Calculated properties

B$_{8}$BaCu$_{8}$O$_{24}$Sr$_{3}$ [#16]
functional: r2SCAN+U
convex hull distance ΔE$_{hull}$: 24 meV atom⁻¹
mass per unit volume: 4.13 g cm⁻³

La2Rh4InGa3 [P-4m2]
functional: r²SCAN
absolute value of eQV_zz/h at the indium nucleus: 62.8 MHz
In NQR frequency ν$_{NQR}$ (highest line): 10.5 MHz

La$_{3}$Mg$_{7}$Rh$_{4}$ [#12]
functional: r²SCAN
B$_{0}$: 66 GPa

H$_{2}$Si [#11]
functional: r2SCAN+rVV10
remark: without LO-TO splitting
highest-frequency Γ mode without LO–TO splitting: 2210 cm⁻¹